1. Ti4NiAg (P4/mmm), on the lattice of Ti4NiCu: vdW-DF3-opt2 calculated band gap 0.0 eV
2. rhombohedral PrPaC₂ (#166), (011̄8) face: r2SCAN WF 2.2 eV
3. tetragonal Ga₂SnTe (#122), holes: r²SCAN + spin-orbit coupling (remark: The undoped crystal's own electrons and holes change the coefficient by 10 μV/K or more up to 10¹⁹ per cm³ at 600 K and up to 10¹⁹ at 900 K, and the second set's often at heavier doping and lower temperature too. Those values, of which some even have their sign reversed, hang on the gap, and on giving electrons and holes the same relaxation time. r2SCAN usually makes a gap too narrow. HSE06 gives these bands a gap of 0.56 eV) Seebeck coefficient α for a doping density of 1e+18/cm³ at 300 K 407 μV/K, Seebeck coefficient α for a doping density of 1e+19/cm³ at 300 K 221 μV/K, Seebeck coefficient α for a doping density of 1e+20/cm³ at 300 K 80 μV/K, Seebeck coefficient α for a doping density of 1e+21/cm³ at 300 K 34 μV/K
4. monoclinic Ca₂FeIrO₆ (#14): r²SCAN with the gap of HSE06, with independent particles 365 nm k value of the film 1.02, thin-film refractive index (n) at λ = 365 nm 2.32
5. orthorhombic Ba₄PdIn₃ (#25): r2SCAN mean Bader charge on barium atoms 1.13 e, mean Bader charge on palladium atoms -1.34 e, mean Bader charge on indium atoms -1.06 e
6. tetragonal Ni₆InTe₂ (#107): r2SCAN bulk modulus K 119 GPa
7. tetragonal SrIrBN (#129), (100) face, slab thickness = 9.4 Å: HSE12 density of states within about 0.2 eV of the Fermi energy 0.211 states/eV per atom
8. rhombohedral SmOF (#166), antisite O on the F sublattice (OF), Δμ at the growth limit of lowest defect ΔHf: r²SCAN with HSE06 band edges defect formation energy of the -1 charge state for EF at the valence band edge 2.36 eV
9. tetragonal Ta₄RhSi (#97): PBEsol density of states within about 0.2 eV of the Fermi energy 0.827 states/eV per atom, GH 91.17 GPa, polycrystalline Young's modulus (Hill) 242.0 GPa, elastic tensor component C11 331.7 GPa, elastic tensor component C12 204.7 GPa, elastic tensor component C13 168.3 GPa
10. tetragonal Mg₅Ag₄Al (#123): r2SCAN density of states at the Fermi level 0.32 per eV per atom
11. Sc14HfNb (Amm2): r2SCAN magnetization 0.18 T, spin polarization at EF -7 %
12. monoclinic MnWO₄ (#13): HISS (remark: not the ground state) net magnetic moment μ 0.8 μ_B/atom